DFT results

| Formula | Theory | Remark | Clamped-ion interfacial 1/C [m²/F] | Added EOT (electronic response only) [Å] |
|---|---|---|---|---|
| MgAl₂O₄ (100)/Rh (100) | r2SCAN+rVV10 | an idealized interface; this method failed its lab check | 0.5 | 0.2 |